CdAg2SiS4 (I-42m) | GGA-PBEsol | unit cell volume: 345.2 Å³ | number of formula units Z: 2 | volume per atom: 21.58 Å³
Mo2S3Se (P3m1) | PBE+D3(BJ) | unit cell volume: 107.1 Å³ | number of formula units Z: 1 | volume per atom: 17.84 Å³
Y3RhGa3Si2 (P-62m) | GGA-PBEsol | unit cell volume: 167.8 Å³ | number of atoms in the cell: 9
GaAlSrPo4 (I222) | vdW-DF-cx | unit cell volume: 480.9 Å³ | number of formula units Z: 2